Calculated properties

With HSE12, we obtain for the (11-20) surface of MgPbF6 [R-3] (10.6 Å film) a computed minimum direct energy gap of 5.265 eV.

With HSE06, we obtain for reidite (ZrSiO4) (at 12 GPa) a computed minimum direct energy gap of 6.317 eV and a median optical transition energy of 12.14 eV.